Computed values

With r2SCAN, we obtain for Pt6Cu5Ge [Cmmm] a formation energy of -0.25 eV/atom.
With rVV10, we obtain for C2H6N10O2 [P-1] (at 4 GPa) (remark: without LO-TO splitting) a highest zone-center phonon of 3035 cm-1.
With r2SCAN, we obtain for RhPdAl2 [P4/mmm] a bulk modulus of 189 GPa.
With r2SCAN, we obtain for CoNi3Al2 [P2/m] a volume of 11.4 Å³/atom.
With r2SCAN, we obtain for SrYPd2Bi3 [Cmcm] a formation energy of -0.66 eV/atom.
Calculations on CsTlCeCl6 [P-31c] with r2SCAN+rVV10 yield a field gradient Vzz (Cs) of 4.47 ×10²¹ V/m², a field gradient's asymmetry (Cs) of 0.00, a quadrupole coupling size (Cs) of 0.370 MHz, a highest NQR line (Cs) of 0.079 MHz, a field gradient Vzz (Tl) of 5.00 ×10²¹ V/m² and a field gradient's asymmetry (Tl) of 0.00.
Calculations on HfZrS4 [P2/m] (-2.4% biaxial strain in the (001) plane, other dimensions held) with LDA yield a calculated band gap of 0.51 eV.
With r2SCAN, we obtain for MgRu2Si [Cmcm] an elastic constant (C11) of 268 GPa, an elastic constant (C12) of 84.9 GPa, an elastic constant (C13) of 146 GPa, an elastic constant (C22) of 206 GPa, an elastic constant (C23) of 160 GPa and an elastic constant (C33) of 270 GPa.
Calculations on YAg4Al2 [I4/mmm] with r2SCAN yield a volume of 18.3 Å³/atom.
With r2SCAN, we obtain for SrPd5Sb3 [Cmcm] a field gradient Vzz (Sr) of -0.40 ×10²¹ V/m², a field gradient's asymmetry (Sr) of 0.79, a quadrupole coupling size (Sr) of 2.93 MHz and a highest NQR line (Sr) of 0.463 MHz.
With HSE06, we obtain for YMg30VO32 [P4/mmm] a sizes of the largest moments within atomic spheres (V) of 2.24 μB.
With r2SCAN, we obtain for Fe2NiIr5 [I4/mmm] a shear modulus of 155 GPa, a Young's modulus of 395 GPa, a Poisson ratio of 0.27, a density of 17.6 g/cm³, a hydrostatic bulk modulus of 290 GPa and a universal anisotropy index of 0.46.